crystal & symmetry & theory & result \\
\hline
rock-salt YS & Fm-3m & GGA-PBEsol & cell volume V (8 atoms) 162.3 Å³; volume per atom 20.28 Å³ \\
Sn11C & P3m1 & HSEsol & unit-cell volume 371.1 Å³; number of formula units Z 1 \\